DFT results

| Formula | Symmetry | Method | Result |
|---|---|---|---|
| fergusonite gadolinium niobate | - | DFT (r2SCAN) | mean Bader atomic volume of gadolinium 13.8 Å3; mean Bader atomic volume of niobium 9.7 Å3; mean Bader atomic volume of oxygen 13.2 Å3 |
| cesium rubidium protactinium oxide Cs2RbPaO4 | P2/m | DFT (r2SCAN) | mean Bader atomic volume of cesium 33.6 Å3; mean Bader atomic volume of rubidium 25.0 Å3; mean Bader atomic volume of protactinium 16.9 Å3; mean Bader atomic volume of oxygen 16.6 Å3 |
| lanthanum rhodium palladium boride LaRh2PdB | P4/mmm | DFT (r2SCAN) | mean Bader atomic volume of lanthanum 18.5 Å3; mean Bader atomic volume of rhodium 17.9 Å3; mean Bader atomic volume of palladium 17.3 Å3; mean Bader atomic volume of boron 7.3 Å3 |
| CsGe3TaO9 | P-6c2 | DFT (r2SCAN) | mean Bader atomic volume of cesium 35.8 Å3; mean Bader atomic volume of germanium 7.9 Å3; mean Bader atomic volume of tantalum 8.9 Å3; mean Bader atomic volume of oxygen 16.8 Å3 |
| yttrium cobalt aluminum carbide YCo2AlC | Cmcm | DFT (r2SCAN) | mean Bader atomic volume of yttrium 13.8 Å3; mean Bader atomic volume of cobalt 16.9 Å3; mean Bader atomic volume of aluminum 7.8 Å3; mean Bader atomic volume of carbon 12.5 Å3 |
| vanadium chromium germanide V2CrGe | P42/mmc | DFT (r2SCAN) | mean Bader atomic volume of vanadium 11.1 Å3; mean Bader atomic volume of chromium 12.2 Å3; mean Bader atomic volume of germanium 17.4 Å3 |
| SrMnAuP | P4/nmm | DFT (r2SCAN) | mean Bader atomic volume of strontium 19.0 Å3; mean Bader atomic volume of manganese 12.6 Å3; mean Bader atomic volume of gold 27.2 Å3; mean Bader atomic volume of phosphorus 27.8 Å3 |
| Ca-Al compound CaAl | Pbcm | DFT (r2SCAN) | mean Bader atomic volume of calcium 16.3 Å3; mean Bader atomic volume of aluminum 35.5 Å3 |
| Nb-Pd-Au compound Nb2PdAu | P4/mmm | DFT (r2SCAN) | mean Bader atomic volume of niobium 14.5 Å3; mean Bader atomic volume of palladium 17.4 Å3; mean Bader atomic volume of gold 20.1 Å3 |
| ZrRhAu | I4mm | DFT (r2SCAN) | mean Bader atomic volume of zirconium 12.7 Å3; mean Bader atomic volume of rhodium 19.0 Å3; mean Bader atomic volume of gold 21.1 Å3 |
| C28H40B2N8Ni | P-1 | r2SCAN+rVV10 | mean Bader atomic volume of nitrogen 10.4 Å3; mean Bader atomic volume of hydrogen 6.6 Å3; mean Bader atomic volume of nickel 10.9 Å3; mean Bader atomic volume of boron 2.0 Å3; mean Bader atomic volume of carbon 9.4 Å3 |
| Rb3AcSb2O6 | P-3m1 | DFT (r2SCAN) | mean Bader atomic volume of rubidium 26.6 Å3; mean Bader atomic volume of actinium 21.6 Å3; mean Bader atomic volume of antimony 28.7 Å3; mean Bader atomic volume of oxygen 18.0 Å3 |
| rubidium lead neptunium bromide Rb2PbNpBr8 | P2/m | r2SCAN+U | mean Bader atomic volume of rubidium 29.8 Å3; mean Bader atomic volume of lead 26.8 Å3; mean Bader atomic volume of neptunium 19.8 Å3; mean Bader atomic volume of bromine 43.9 Å3 |
| EuRu2P2 | I4/mmm | DFT (r2SCAN) | mean Bader atomic volume of europium 19.0 Å3; mean Bader atomic volume of ruthenium 16.4 Å3; mean Bader atomic volume of phosphorus 17.7 Å3 |
| nickel rhodium selenide Ni3Rh2Se8 | C2/m | DFT (r2SCAN) | mean Bader atomic volume of nickel 10.6 Å3; mean Bader atomic volume of rhodium 15.9 Å3; mean Bader atomic volume of selenium 22.1 Å3 |
| beryllium tin nitride BeSnN2 | Pna21 | DFT (r2SCAN) | mean Bader atomic volume of beryllium 1.6 Å3; mean Bader atomic volume of tin 13.0 Å3; mean Bader atomic volume of nitrogen 14.6 Å3 |
| dicobalt nitride | Pnnm | DFT (r2SCAN) | mean Bader atomic volume of cobalt 9.8 Å3; mean Bader atomic volume of nitrogen 8.0 Å3 |
| calcium chromite | Pmmn | r2SCAN+U | mean Bader atomic volume of calcium 12.6 Å3; mean Bader atomic volume of chromium 7.6 Å3; mean Bader atomic volume of oxygen 13.5 Å3 |
| C30H28Cu2N6O12 | P-1 | r2SCAN+rVV10 | mean Bader atomic volume of nitrogen 12.7 Å3; mean Bader atomic volume of hydrogen 4.6 Å3; mean Bader atomic volume of copper 10.2 Å3; mean Bader atomic volume of carbon 8.8 Å3; mean Bader atomic volume of oxygen 16.4 Å3 |
| Y-Rh-Ga compound Y2RhGa8 | P4/mmm | DFT (r2SCAN) | mean Bader atomic volume of yttrium 15.1 Å3; mean Bader atomic volume of rhodium 19.6 Å3; mean Bader atomic volume of gallium 19.0 Å3 |
| Ce-Cu-Cd compound Ce2Cu2Cd | C2/m | DFT (r2SCAN) | mean Bader atomic volume of cerium 23.3 Å3; mean Bader atomic volume of copper 19.4 Å3; mean Bader atomic volume of cadmium 30.8 Å3 |
| SrSbO3 | P21/c | DFT (r2SCAN) | mean Bader atomic volume of strontium 16.6 Å3; mean Bader atomic volume of antimony 12.1 Å3; mean Bader atomic volume of oxygen 14.3 Å3 |
| strontium palladium silicide SrPd4Si2 | P42/mnm | DFT (r2SCAN) | mean Bader atomic volume of strontium 16.6 Å3; mean Bader atomic volume of palladium 18.4 Å3; mean Bader atomic volume of silicon 14.3 Å3 |
| calcium tin germanide Ca2SnGe2 | P4/mbm | DFT (r2SCAN) | mean Bader atomic volume of calcium 14.6 Å3; mean Bader atomic volume of tin 33.8 Å3; mean Bader atomic volume of germanium 29.7 Å3 |